DFT results

DFT (r2SCAN) predicts that Pd5FeV2 [I4/mmm, #139] (on the lattice of Co2FePd5) (remark: doubtful: the run may have ended in a false, metastable or unconverged electronic or spin state) has a minimum optical phonon frequency ω_min at the Γ point (imaginary modes negative) of 31.15 cm⁻¹.

DFT (r2SCAN) predicts that La3AlO6 [Cmc21] has an E_above_hull of 23 meV atom⁻¹, a crystal binding energy relative to isolated atoms of 6.87 eV per atom and a ρ of 5.76 g cm⁻³.

HSE06 + spin-orbit coupling gives conduction electrons in TiGa5Y3O14 [P321, #150] a Seebeck coefficient α for a doping density of 1e+18/cm³ at 600 K of -712 uV/K, a Seebeck coefficient α for a doping density of 1e+19/cm³ at 600 K of -513 uV/K, a Seebeck coefficient α for a doping density of 1e+20/cm³ at 600 K of -314 uV/K and a Seebeck coefficient α for a doping density of 1e+21/cm³ at 600 K of -110 uV/K.

DFT (r2SCAN) predicts that the Cr2Ag2GeS6(13-1) surface [C2/m, #12] (terminated by 3 S, with Ag2Cr2Ge beneath) has an E_surf of 0.37 J/m2.

hybrid DFT (HSE06) predicts that Hg substituting for Cd in BeCd2O3 [Cmc21] (1 in 16) has an a-axis length of 10.06 Å, a b lattice parameter of 5.761 Å, a length of lattice vector c of 5.006 Å, an average distance from the dopant site to its 4 nearest neighbors of 2.270 Å and a lattice volume change on a per-atom basis of 0.279 %.

DFT (r2SCAN) gives AuPtCa4 [P4/mmm, #123] a formation enthalpy of -0.70 eV per atom.

DFT (r2SCAN) gives CrBeRbS3 [Cmcm, #63] a m*_DOS (electrons) of 3.9 m_0, a conduction-band effective DOS at 300 K of 1.9e+20 per cm³, a ΔE to next CB (same spin) of 0.53 eV, a hole effective mass mh* of 1.4 m_0, a hole DOS effective mass of 3.7 m_0 and a 300 K effective density of valence-band states NV of 1.8e+20 per cm³.

hybrid DFT (HSE06) predicts that BaLaIn2 [P4/mmm] has a ΘD (elastic) of 177.3 K.

r²SCAN+rVV10 gives SnRbGeSiP3 [C2/m, #12] a formation enthalpy of -0.29 eV per atom.

DFT (PBEsol) predicts that V6N [P-31m, #162] (on the lattice of Mn6N) has a minimum optical phonon frequency ω_min at the Γ point (imaginary modes negative) of -172.7 cm⁻¹.

r²SCAN+rVV10 predicts that Hg2PbCs3Cl9 [P-3m1, #164] has a Cs 5p orbital occupancy per atom of 6.0, a DOS-weighted average of E − E_VBM over occupied Cs 5p states of -7.40 eV, a Pb 6s orbital occupancy per atom of 1.9, a DOS-weighted average of E − E_VBM over occupied Pb 6s states of -6.51 eV, a Pb 6p orbital occupancy per atom of 1.3 and a Hg 5d orbital occupancy per atom of 10.

r²SCAN+rVV10 predicts that Bi5ZnSr2 [I4mm, #107] has a reflectivity for light of wavelength 450 nm of 63 %, a reflectivity for light of wavelength 550 nm of 68 %, a reflectivity for light of wavelength 633 nm of 72 % and a reflectivity for light of wavelength 650 nm of 73 %.